Calculated properties

Calculations on rhombohedral BiSbSe₄ in R3̄m with r2SCAN+rVV10 yield a cell volume (hexagonal axes) of 486.9 Å³ and a number of atoms in the cell of 18.
With r2SCAN, we obtain for tetragonal Cm₃Si₆N₁₁ in P4bm a volume of the unit cell (40 atoms) of 488.4 Å³ and a volume per atom of 12.21 Å³.
Calculations on monoclinic SnCs₂Se₃ in C2/m with PBEsol yield a volume of the unit cell of 943.0 Å³ and a number of formula units Z of 4.
With PBE, we obtain for tetragonal Al₄Cu₃Ti₇ in P4mm a unit cell volume (14 atoms) of 215.6 Å³.